compound & symmetry & theory & worst-axis ρ$_{0λ}$ [×10⁻¹⁶ Ω m²] \\
\hline
Ni2AuTe3 & P-3m1 & DFT (r2SCAN) & 32.4 \\
Al$_3$ZnHf$_2$ & P6$_3$/mmc & DFT (r2SCAN) & 24.1 \\